First-principles data

formula, symmetry, theory, remark, result
LuOsO₄, P1̄, r2SCAN, -, net magnetisation 0.00 μB per formula unit
La3VO6, Cmc21, HSE06, -, total spin moment per formula unit 2.0 μB
Sr3As2O6, R-3, r2SCAN, -, total spin moment per formula unit 0.00 μB
Cs₂BiCu₃F₁₂, R3̄m, r2SCAN, -, total magnetic moment 4.00 μB per formula unit
CoPd₅, P6̄2m, r²SCAN+rVV10, -, total spin moment per formula unit 3.89 μB
KTm₂Ag₃Se₅, Cmcm, r²SCAN+rVV10, 4f moments left out, magnetic moment 0.00 μB/formula unit
Ca₂Pt₂Sb, C2/c, r2SCAN, -, total magnetic moment 0.00 μB/formula unit
Cr2O(PO4), C2/c, r²SCAN+U, -, net moment per formula unit 0.00 μB
CaAgCoF₆, P1̄, r²SCAN+U, -, total magnetic moment per formula unit 0.00 μB
caesium hexafluorocobaltate(IV), Fm3̄m, LDA+U, -, net magnetic moment 5.00 μB per formula unit
YZrIrO6, P-1, r2SCAN, the magnetic order is undecided, magnetic moment 0.13 μB per formula unit
CoCuAl₂, P4/mmm, RPBE, -, total spin moment per formula unit 0.50 μB
GdPd2SiGe, Cmcm, PBEsol, another spin order may be lower, total spin moment 7.05 μB per formula unit
Nb₂WO₈, P2₁/m, r²SCAN+rVV10, -, total magnetic moment per formula unit 0.00 μB
CsRbCl, P4/nmm, r²SCAN+rVV10, -, magnetic moment 0.00 μB/formula unit
L12 Fe3Pt, Pm-3m, TPSS, -, magnetic moment 8.30 μB per formula unit